{"compound": "Gd2 In1 La1", "space_group": "P4/mmm", "method": "r2SCAN", "remark": "not the ground state", "unit cell volume (4 atoms) [Å³]": 125.8}
{"compound": "Al4 S1 Se3", "space_group": "P3m1", "method": "r²SCAN+D3(BJ)", "unit cell volume [Å³]": 192.4, "number of formula units Z": 1}
{"compound": "Cd1 Nb2 Ti1", "space_group": "Cmm2", "method": "r²SCAN+rVV10", "cell volume [Å³]": 145.0, "number of formula units Z": 2}
{"compound": "LaAgSn", "space_group": "P63mc", "method": "PET-MAD-S 1.6 (machine-learned potential)", "unit cell volume (6 atoms) [Å³]": 160.5}